Calculations on Tl2At3 (I41/amd) with LDA yield a conventional cell volume (Z = 4) of 773.9 Å³.
Calculations on BaCa2I6 (P-31m) with r2SCAN+rVV10 yield a cell volume (9 atoms) of 403.7 Å³.
Calculations on TlPO3 (Pnma) with r2SCAN+rVV10 yield a unit cell volume (20 atoms) of 318.8 Å³.
With PBEsol, we obtain for Ag2Ga6La4PdPt7 (I-42m) a unit-cell volume (40 atoms) of 771.0 Å³.
With r²SCAN, we obtain for Co6GaP2 (P-62m) a unit cell volume of 100.6 Å³, a number of formula units Z of 1 and a volume per atom of 11.18 Å³.
With SCAN, we obtain for ordered AlP0.5Sb0.5 (P-4m2) a unit cell volume (4 atoms) of 97.92 Å³.
With PBEsol, we obtain for C2SiSnY6 (Fm-3m) a cell volume of 880.6 Å³, a number of atoms in the cell of 40 and a volume per atom of 22.02 Å³.
Calculations on Al2Hf2Ni3Pd (P-4m2) with HISS+SOC yield a volume of the unit cell of 115.3 Å³ and a number of formula units Z of 1.